NiNb4 [Fmmm, #69]; SevenNet-0 (machine-learned potential); unit-cell volume 335.7 Å³; number of formula units Z 4
Cs2Te5 [Cmcm, #63]; r2SCAN+rVV10; unit-cell volume 1168 Å³; number of formula units Z 4